First-principles data

We ran r2SCAN on Sn<sub>3</sub>Mo<sub>2</sub>Sb (Fmm2) and found that its cell volume V is 497.6 Å³, its number of formula units Z is 4 and its volume per atom is 20.73 Å³.
When eta2-CuAl (C2/m) is calculated with SevenNet-0 (machine-learned potential), the cell volume V is 280.0 Å³ and the number of atoms in the cell is 20.
We ran r2SCAN on CaCu5-type Cu<sub>5</sub>La and found that its cell volume V (Z = 1) is 93.44 Å³.
When ZnSe (P4/nmm) is calculated with r²SCAN+rVV10, the cell volume V is 88.86 Å³ and the number of formula units Z is 2.
We ran PBEsol on Li<sub>2</sub>BrCl (P4/mmm) and found that its cell volume V (4 atoms) is 72.37 Å³.
We ran r2SCAN on ZrHf<sub>3</sub>N<sub>4</sub> (P-6m2) and found that its cell volume V is 93.80 Å³ and its number of formula units Z is 1.
When BaMg2Ni9 (R-3m) is calculated with r2SCAN, the cell volume V (hexagonal axes) is 495.4 Å³, the number of formula units Z is 3 and the volume per atom is 13.76 Å³.
We ran r²SCAN+U on FeCs<sub>3</sub>F<sub>6</sub> (Fm-3m) and found that its cell volume V is 851.2 Å³ and its number of formula units Z is 4.